{"compound": "InAl3P4", "space_group": "P-43m", "method": "GGA-PBEsol", "wavenumber of the lowest-lying optical phonon at the Brillouin zone centre (negative if imaginary) [1/cm]": 91.33, "lattice thermal conductivity (κ_xx + κ_yy + κ_zz)/3 at room temperature [W/(m·K)]": 29.12, "isotopically pure lattice thermal conductivity κ_pure at room temperature, averaged over x, y and z [W/(m·K)]": 29.19}
{"compound": "ordered Hf0.25Ti0.75C", "space_group": "P4/mmm, #123", "method": "r²SCAN", "wavenumber of the lowest-lying optical phonon at the Brillouin zone centre (negative if imaginary) [1/cm]": 151.3}
{"compound": "B3 aluminum phosphide", "system": "+0.5% (001) biaxial strain", "experimental value": "unstrained AlP (cubic, F-43m): thermal conductivity = 92 W/(m K); unstrained AlP (sphalerite, F-43m): thermal conductivity = 92 W/(m K) (300 K); unstrained AlP (zincblende, F-43m): thermal conductivity = 0.9 W/(cm K)", "method": "GGA-PBEsol", "wavenumber of the lowest-lying optical phonon at the Brillouin zone centre (negative if imaginary) [1/cm]": 431.4, "lattice thermal conductivity (κ_xx + κ_yy + κ_zz)/3 at room temperature [W/(m·K)]": 85.50, "lattice thermal conductivity κ_⊥ (normal to c) at room temperature [W/(m·K)]": 86.74, "lattice contribution to the c-axis thermal conductivity at room temperature [W/(m·K)]": 83.02, "isotopically pure lattice thermal conductivity κ_pure at room temperature, averaged over x, y and z [W/(m·K)]": 85.50}
{"compound": "hexagonal tungsten carbide", "system": "+0.75% (10-10) biaxial strain", "method": "r²SCAN", "wavenumber of the lowest-lying optical phonon at the Brillouin zone centre (negative if imaginary) [1/cm]": 547.3}
{"compound": "TiLi2Al", "space_group": "Fm-3m", "method": "MACE-MPA-0 (machine-learned potential)", "wavenumber of the lowest-lying optical phonon at the Brillouin zone centre (negative if imaginary) [1/cm]": 199.1}
{"compound": "WMoS2Se2", "space_group": "P-6m2, #187", "system": "(0001)-plane biaxial strain: +3%, cell clamped out of plane", "method": "PET-OMat-S+D3(BJ) (machine-learned potential)", "wavenumber of the lowest-lying optical phonon at the Brillouin zone centre (negative if imaginary) [1/cm]": 24.09}
{"compound": "SiGe3", "space_group": "P-6m2", "system": "+2% uniaxial strain along [1-100]", "method": "DFT-LDA", "wavenumber of the lowest-lying optical phonon at the Brillouin zone centre (negative if imaginary) [1/cm]": 52.35}
{"compound": "Ag2PtCl6 (silver hexachloroplatinate)", "space_group": "Fm-3m, #225", "method": "GGA-PBEsol", "wavenumber of the lowest-lying optical phonon at the Brillouin zone centre (negative if imaginary) [1/cm]": -136.1, "refractive index difference n_e − n_o": 0.000}
{"compound": "ordered Nb0.5Ta0.5Ru", "space_group": "Fm-3m, #225", "method": "PET-OMAD-S (machine-learned potential)", "wavenumber of the lowest-lying optical phonon at the Brillouin zone centre (negative if imaginary) [1/cm]": 133.1}
{"compound": "AlBP2", "space_group": "R3m, #160", "system": "uniaxial strain ε = +2% along [11-20]", "method": "GGA-PBEsol", "wavenumber of the lowest-lying optical phonon at the Brillouin zone centre (negative if imaginary) [1/cm]": 127.5, "lattice thermal conductivity (κ_xx + κ_yy + κ_zz)/3 at room temperature [W/(m·K)]": 53.06, "lattice thermal conductivity κ_⊥ (normal to c) at room temperature [W/(m·K)]": 52.28, "lattice contribution to the c-axis thermal conductivity at room temperature [W/(m·K)]": 54.63, "isotopically pure lattice thermal conductivity κ_pure at room temperature, averaged over x, y and z [W/(m·K)]": 53.76}
{"compound": "wurtzite cadmium sulfide", "system": "P = 6 GPa", "experimental value": "CdS (P63mc) at ambient pressure: thermal conductivity = 20 W/(m K) (300 K, approximate); CdS (greenockite, P63mc) at ambient pressure: thermal conductivity = 14 W/(m K) (in the basal plane); CdS (wurtzite, P63mc) at ambient pressure: thermal conductivity = 0.2 W/(cm K) (along c)", "method": "GGA-PBEsol", "wavenumber of the lowest-lying optical phonon at the Brillouin zone centre (negative if imaginary) [1/cm]": 21.42, "lattice thermal conductivity (κ_xx + κ_yy + κ_zz)/3 at room temperature [W/(m·K)]": 4.005, "lattice thermal conductivity κ_⊥ (normal to c) at room temperature [W/(m·K)]": 3.767, "lattice contribution to the c-axis thermal conductivity at room temperature [W/(m·K)]": 4.481, "isotopically pure lattice thermal conductivity κ_pure at room temperature, averaged over x, y and z [W/(m·K)]": 4.083}
{"compound": "InBNAs", "space_group": "R3m, #160", "system": "cell parameters taken from InBNP", "method": "GGA-PBEsol", "wavenumber of the lowest-lying optical phonon at the Brillouin zone centre (negative if imaginary) [1/cm]": 100.2}